Computed values

With DFT (PBEsol), we obtain for Cd5BeS3Te3 in Cm a cell volume (24 atoms) of 646.3 Å³.

Calculations on Sr2MgWO6 in Fm-3m with MACE-MPA-0 (machine-learned potential) yield a cell volume V (Z = 4) of 517.7 Å³.

With SG4, we obtain for tetragonal Na₂Ag₂Br₃I in P4/mmm a conventional cell volume of 204.3 Å³ and a number of formula units Z of 1.

With DFT (r2SCAN), we obtain for tetragonal Pd-Ga compound PdGa₅ in I4/mcm a volume of the unit cell (Z = 4) of 411.4 Å³.

With DFT (r2SCAN), we obtain for rhombohedral Li₆IrO₆ (lithium iridium oxide) in R3̄ a unit cell volume (hexagonal axes, 39 atoms) of 361.1 Å³ and a volume per atom of 9.260 Å³.

With DFT (r2SCAN), we obtain for monoclinic CsRb₃Tl₂In₂Te₄ in Pm a unit cell volume of 517.4 Å³ and a number of atoms in the cell of 12.

With r2SCAN+rVV10, we obtain for MgMn4Te5 in Cmcm a cell volume of 979.6 Å³ and a number of formula units Z of 4.

Calculations on rhombohedral Zn₅S₂SeTe₂ in R3m with Stillinger-Weber (force field) yield a unit-cell volume (hexagonal axes, 30 atoms) of 718.0 Å³.

Calculations on zinc monoxide with DFT (PBE) yield a unit cell volume (4 atoms) of 49.64 Å³.

Calculations on hexagonal MoCrS₄ (molybdenum chromium sulfide) in P6̄m2 with PBE+D3(BJ) yield a volume of the conventional unit cell (Z = 1) of 98.82 Å³.

With DFT (r2SCAN), we obtain for orthorhombic La-Co-Ni-Ga compound LaCoNiGa₅ in Imm2 a cell volume V of 269.1 Å³, a number of atoms in the cell of 16 and a volume per atom of 16.82 Å³.

With AM05, we obtain for BaGe in Cmcm a volume of the unit cell (Z = 4) of 258.1 Å³.

Calculations on orthorhombic Hf₃CSb in Cmcm with DFT (r2SCAN) yield a cell volume of 359.0 Å³ and a number of formula units Z of 4.

Calculations on tetragonal Ag₂CdSiSe₄ in I4̄2m with DFT (PBEsol) yield a unit-cell volume (Z = 2) of 399.3 Å³ and a volume per atom of 24.96 Å³.

Calculations on tetragonal diplatinum silicide with HSE06+D3 yield a unit cell volume of 88.50 Å³ and a number of formula units Z of 2.

With DFT (PBEsol), we obtain for MgCoNi2C in P4/mmm a unit cell volume of 52.93 Å³, a number of formula units Z of 1 and a volume per atom of 10.59 Å³.